DFT results

ScTiSbO₆ (space group P2₁/c, monoclinic); r2SCAN+rVV10; unit cell volume (36 atoms): 400.3 Å³
wurtzite MgTe (space group P63mc); DFT-r2SCAN; cell volume: 134.9 Å³; number of atoms in the cell: 4; volume per atom: 33.73 Å³
Mg₄Pt₃ (space group R-3m, rhombohedral); PET-OMAD-S (machine-learned potential); unit-cell volume (hexagonal axes): 362.4 Å³; number of formula units Z: 3
Ba₃SrMg₂Si₄O₁₄ (space group Cm, monoclinic); SevenNet-0 (machine-learned potential); volume of the conventional unit cell: 738.5 Å³; number of atoms in the cell: 48
LiCd₂GaS₄ (space group I-4, tetragonal); DFT-r2SCAN; unit cell volume: 359.5 Å³; number of atoms in the cell: 16
In₃GaN₄ (space group P-43m, cubic); SevenNet-l3i5 (machine-learned potential); unit-cell volume (8 atoms): 119.5 Å³
BeB₆ (space group C2/m, monoclinic); DFT-PBE; volume of the conventional unit cell (Z = 4): 194.3 Å³; volume per atom: 6.940 Å³
La₄PN₂Te₂ (space group C2/m, monoclinic); r2SCAN+rVV10; unit-cell volume: 483.5 Å³; number of formula units Z: 2
Tl₂SCl₆ (space group Fm-3m, cubic); PET-OMAD-S (machine-learned potential); cell volume (36 atoms): 887.4 Å³; volume per atom: 24.65 Å³
MgHg₂S₃ (space group Immm, orthorhombic); DFT-r2SCAN; conventional cell volume (Z = 2): 242.5 Å³
KTaO3 (space group Cmcm); MACE-MPA-0 (machine-learned potential); unit cell volume: 410.6 Å³; number of atoms in the cell: 20; volume per atom: 20.53 Å³
SrZrO₃ (space group R3m, rhombohedral); MACE-MPA-0 (machine-learned potential); unit-cell volume (hexagonal axes): 223.0 Å³; number of atoms in the cell: 15; volume per atom: 14.86 Å³
Sr2TeSe (space group P4/mmm); DFT-PBE; unit-cell volume: 138.9 Å³; number of formula units Z: 1
SrHf₇N₈ (space group Fm-3m, cubic); DFT-r2SCAN; conventional cell volume: 777.0 Å³; number of atoms in the cell: 64
Na₂ScO₆Cl (space group R-3, rhombohedral); DFT (LDA); unit cell volume (hexagonal axes, 30 atoms): 291.8 Å³; volume per atom: 9.726 Å³
HgSn2ZnTe4 (space group C2/m); DFT-r2SCAN; volume of the unit cell (16 atoms): 459.7 Å³
ScAgZn2 (space group F-43m); MS-B86bl; unit-cell volume: 269.5 Å³; number of atoms in the cell: 16
Sr₂OTe (space group P4/nmm, tetragonal); r2SCAN-L; unit-cell volume (8 atoms): 217.0 Å³
CuMg₁₇Zn₉O₂₇ (space group Cm, monoclinic); DFT-r2SCAN; unit cell volume: 1021 Å³; number of formula units Z: 2; volume per atom: 9.450 Å³
SnSb₂O₃(TeO₃) (space group C2/m, monoclinic); DFT-r2SCAN; unit cell volume: 716.4 Å³; number of formula units Z: 4; volume per atom: 17.91 Å³
MgHf5N6 (space group C2/m); DFT-r2SCAN; volume of the conventional unit cell (24 atoms): 272.6 Å³; volume per atom: 11.36 Å³
CsMgZn3Bi3 (space group Pmm2); SG4; cell volume V (8 atoms): 235.6 Å³; volume per atom: 29.45 Å³
Bi₂Mn₃InO₁₁ (space group Pn-3, cubic); DFT-HSE06; unit cell volume (68 atoms): 720.8 Å³
TaNb₂Se₅ (space group C2/m, monoclinic); r2SCAN+rVV10; cell volume: 689.9 Å³; number of atoms in the cell: 32
MoPdZn₂ (space group P4/mmm, tetragonal); DFT-HSE06; cell volume (4 atoms): 57.76 Å³
Sr4As2Te (space group I-42d); r2SCAN+rVV10; volume of the unit cell (28 atoms): 879.2 Å³
Mg₃ZnGe₂O₈ (space group R-3m, rhombohedral); rigid-ion Morse (force field); cell volume (hexagonal axes): 432.0 Å³; number of formula units Z: 3
YWN₃ (space group P2₁/m, monoclinic); DFT-r2SCAN; volume of the conventional unit cell: 156.2 Å³; number of atoms in the cell: 10; volume per atom: 15.62 Å³
Ti₂Ru₃IrAl₂ (space group I-4m2, tetragonal); DFT-HSE06; cell volume V (16 atoms): 219.3 Å³; volume per atom: 13.71 Å³
Ba₄Sn (space group I4/m, tetragonal); PET-OMAD-S (machine-learned potential) (remark: doubtful: it relaxed to a cell whose proportions differ from the given one's by over 8%); unit cell volume: 510.5 Å³; number of formula units Z: 2; volume per atom: 51.05 Å³
Mg9PtSi10P20 (space group I-4); DFT-r2SCAN; unit cell volume: 1642 Å³; number of atoms in the cell: 80; volume per atom: 20.53 Å³
Hf₃TiS₈ (space group R-3m, rhombohedral); rVV10; volume of the unit cell (hexagonal axes): 810.6 Å³; number of formula units Z: 3; volume per atom: 22.52 Å³